CrPbLiO₄ [#74] by r2SCAN+U -> energy above the hull (EAH) 104 meV/atom, ρ 6.42 g/cc, DFT+SOC formation energy -1.761 eV per atom
Zn₂HgBeS₄ [#160] by DD-RSH-CAM -> computed band gap 2.5 eV